When NbPd₅Cu₂ [I4/mmm] is calculated with r2SCAN (remark: metallic, and in good metals electrons carry most of the heat), the bulk over shear modulus is 2.58, the longitudinal sound speed is 5.14 km/s, the transverse sound speed is 2.60 km/s, the mean sound speed is 2.91 km/s, the Debye temperature is 358 K and the minimum lattice thermal conductivity is 0.98 W/(m K).